* hexagonal Co(0001) deposited on InF<sub>3</sub>(0001): r2SCAN+rVV10 with HSE06 band edges (remark: this method failed a lab check: a barrier's change between two metals on one substrate) Schottky barrier height for electrons 0.955 eV, Schottky barrier height for holes 5.48 eV
* MgAg on Ge(110): r2SCAN with HSE06 band edges (remark: this method failed its lab check) Schottky barrier height for electrons 0.63 eV, Schottky barrier height for holes 0.03 eV
* interface between YAg and β-Ga<sub>2</sub>O<sub>3</sub>(100): r2SCAN with HSE06 band edges (remark: this method failed its lab check) Schottky barrier height for electrons -0.16 eV, Schottky barrier height for holes 4.35 eV
* interface between PtGe and β-Ga<sub>2</sub>O<sub>3</sub>(001): r2SCAN with HSE06 band edges (remark: this method failed its lab check) Schottky barrier height for electrons 0.68 eV, Schottky barrier height for holes 3.51 eV
* W(110) bonded to HfO<sub>2</sub>(−111) (baddeleyite structure): r2SCAN+rVV10 with HSE06 band edges Schottky barrier height for electrons 1.85 eV
* I4/mcm Co2B(110) on P42/mnm MnO2(100): r2SCAN+rVV10 with HSE06 band edges (remark: this method failed a lab check: a barrier's change between two metals on one substrate) Schottky barrier height for electrons 0.423 eV, Schottky barrier height for holes 1.35 eV
* interface between C<sub>49</sub>-TiSi<sub>2</sub> and AlSb(110): r2SCAN with HSE06 band edges (remark: this method failed a lab check: a barrier's change between two contacts on one III–V crystal; this method failed a lab check: a barrier's change between two nitrides or other such compounds on Si or Ge) Schottky barrier height for electrons 0.759 eV, Schottky barrier height for holes 0.812 eV
* Co<sub>2</sub>FeAl(110) deposited on Ga<sub>2</sub>AsP(100) [zincblende (110)]: r2SCAN+rVV10 with HSE06 band edges (remark: this method failed a lab check: a barrier's change between two metals on one substrate) Schottky barrier height for electrons 0.69 eV, Schottky barrier height for holes 1.07 eV
* Pm-3m RuAl(110) on I4/mmm La2O2Te(103): r2SCAN+rVV10 with HSE06 band edges (remark: this method failed a lab check: a barrier's change between two metals on one substrate) Schottky barrier height for electrons 1.47 eV, Schottky barrier height for holes 1.15 eV
* W(111) contact to monolayer GaSe: r2SCAN+rVV10 with HSE06 band edges (remark: the sheet didn't stay whole; this method failed a lab check: a barrier's change between two contacts, against spectra) Schottky barrier height for electrons 1.621 eV, Schottky barrier height for holes 1.367 eV
* interface between PdSn and InP(110): r2SCAN with HSE06 band edges (remark: this method failed its lab check) Schottky barrier height for electrons 0.60 eV, Schottky barrier height for holes 0.73 eV
* δ-NbN(100) deposited on c-BN(100): r2SCAN+rVV10 with HSE06 band edges (remark: this method failed a lab check: a barrier's change between two metals on one substrate) Schottky barrier height for electrons 4.04 eV, Schottky barrier height for holes 1.75 eV
* interface between WIr<sub>3</sub> and AlAs(001): r2SCAN with HSE06 band edges (remark: this method failed its lab check) Schottky barrier height for electrons 0.80 eV, Schottky barrier height for holes 1.19 eV
* Lu3Si5 on Ge(111): r2SCAN with HSE06 band edges Schottky barrier height for electrons 0.28 eV, Schottky barrier height for holes 0.37 eV
* interface between PtSn<sub>4</sub> and AlGaAs<sub>2</sub>(110): r2SCAN with HSE06 band edges (remark: this method failed its lab check) Schottky barrier height for electrons 1.05 eV, Schottky barrier height for holes 0.69 eV
* NiAl(110) bonded to Na<sub>2</sub>O(111) (antifluorite structure): r2SCAN+rVV10 with HSE06 band edges Schottky barrier height for electrons 2.56 eV
* GdSb(100) deposited on AlNbO<sub>4</sub>(001): r2SCAN+rVV10 with HSE06 band edges (remark: this method failed a lab check: a barrier's change between two metals on one substrate; 4f levels left out) Schottky barrier height for electrons 0.37 eV, Schottky barrier height for holes 4.74 eV
* Nb(110) deposited on CdZnTe<sub>2</sub>(100) [zincblende (110)]: r2SCAN+rVV10 with HSE06 band edges (remark: this method failed a lab check: a barrier's change between two metals on one substrate) Schottky barrier height for electrons 0.102 eV, Schottky barrier height for holes 1.43 eV
* In(001) deposited on Lu<sub>2</sub>O<sub>3</sub>(100): r2SCAN+rVV10 with HSE06 band edges (remark: this method failed a lab check: a barrier's change between two metals on one substrate) Schottky barrier height for electrons 1.65 eV, Schottky barrier height for holes 4.06 eV
* monolayer MoSe2 on NiSi2(110): r2SCAN+rVV10 with HSE06 band edges (remark: this method failed a lab check: a barrier's change between two contacts, against spectra) Schottky barrier height for electrons 0.98 eV, Schottky barrier height for holes 0.825 eV